crystal & symmetry & system & functional & result \\
\hline
body-centered tetragonal In (110) grown on rhombohedral InSe (0001) & - & - & r²SCAN+rVV10 & minimum distance across the interface d_min 3.40 angstrom; interface dipole -0.24 eV \\
magnesium scandium oxide MgSc₂O₄ & Fd-3m, #227 & electron transport & HSE06 + SOC & Seebeck coefficient at 300 K and a carrier concentration of 1e+18 cm⁻³ -537 μV/K; Seebeck coefficient at 300 K and a carrier concentration of 1e+19 cm⁻³ -340 μV/K; Seebeck coefficient at 300 K and a carrier concentration of 1e+20 cm⁻³ -158 μV/K; Seebeck coefficient at 300 K and a carrier concentration of 1e+21 cm⁻³ -44 μV/K \\